C7Os2W8 (space group R-3m); PBEsol; crystallographic density D_x 17.12 g/cc; DOS(E_F) 0.27 per eV per atom
CaFeO3 (space group Pnma); r2SCAN+U; crystallographic density D_x 4.46 g/cc; signed distance to the hull of all other phases (positive above) -18 meV atom⁻¹; DOS(E_F) 0.06 per eV per atom
Cl2OSW (space group Imm2); r2SCAN+rVV10; crystallographic density D_x 4.28 g/cc; signed distance to the hull of all other phases (positive above) 76 meV atom⁻¹; energy of cohesion 4.67 eV/atom
NiSr6Zn2 (space group I4/m); r²SCAN; crystallographic density D_x 3.59 g/cc; energy of cohesion 2.06 eV/atom; DOS(E_F) 0.71 per eV per atom
CsGd2Pt7 (space group R-3m); r²SCAN; crystallographic density D_x 12.10 g/cc; energy of cohesion 5.59 eV/atom; DOS(E_F) 0.61 per eV per atom
Ni4Pt3TiV2 (space group Cm); r²SCAN; crystallographic density D_x 12.50 g/cc; energy of cohesion 5.45 eV/atom; DOS(E_F) 0.63 per eV per atom
manganese monoxide (space group P-6m2); r2SCAN+U; crystallographic density D_x 5.35 g/cc; signed distance to the hull of all other phases (positive above) 82 meV atom⁻¹ [experiment: MnO (cubic, Fm-3m): density 5.37 g/cm³ (298 K)]
BaCaGa4O8 (space group Imm2); r²SCAN; crystallographic density D_x 4.97 g/cc; signed distance to the hull of all other phases (positive above) -9 meV atom⁻¹; energy of cohesion 5.20 eV/atom
AsNiV (space group Pnma); PBE; crystallographic density D_x 7.80 g/cc; signed distance to the hull of all other phases (positive above) -7 meV atom⁻¹; energy of cohesion 4.77 eV/atom; DOS(E_F) 0.48 per eV per atom
BCuO2 (space group I-42d); r²SCAN; crystallographic density D_x 5.51 g/cc; signed distance to the hull of all other phases (positive above) 232 meV atom⁻¹; energy of cohesion 5.54 eV/atom
GdCo4B4 (space group P42/nmc); r²SCAN; crystallographic density D_x 8.29 g/cc; signed distance to the hull of all other phases (positive above) 22 meV atom⁻¹; energy of cohesion 5.69 eV/atom; DOS(E_F) 0.29 per eV per atom
B2OsTc (space group P-6m2); r²SCAN; crystallographic density D_x 12.44 g/cc; signed distance to the hull of all other phases (positive above) 46 meV atom⁻¹; energy of cohesion 7.00 eV/atom; DOS(E_F) 0.39 per eV per atom